Calculated properties

Within DFT (PBEsol), GaAl5N6 [No. 157] is found to have a cell volume (Z = 1) of 127.3 Å³.